DFT results

Q: What does DFT-PBEsol give for yttrium iron aluminum carbide (YFe₂Al₂C) [P4/mmm]?
A: The net magnetization is 0.00 μB/atom.

Task: estimate the r2SCAN+U result for strontium bismuth copper oxide (SrBi₄Cu₃O₁₂) [Im3̄].
Answer: net magnetization 0.00 μB/atom

Task: estimate the r2SCAN+rVV10 result for Zn₂GeS₄ [I4̄2m].
Answer: net magnetization 0.00 μB/atom

Q: What does DFT-r2SCAN give for Sr7LaGe2V6O24 [R-3m]?
A: The net magnetization is 0.17 μB/atom.

Task: estimate the DFT-r2SCAN result for Ba2Mg3Ag2 [C2/m].
Answer: net magnetization 0.05 μB/atom

Task: estimate the DFT-HSE06 result for calcium praseodymium sulfide (CaPr₂S₃) [P3̄m1] (same cell size and shape as CaLu₂S₃).
Answer: net magnetization 0.69 μB/atom

Task: estimate the DFT-PBEsol result for Ru5Rh [Cm].
Answer: net magnetization 0.00 μB/atom

Q: What does r2SCAN+rVV10 give for cesium neptunium tin sulfide (Cs₂NpSnS₄) [P2/m]?
A: The net magnetization is 0.00 μB/atom.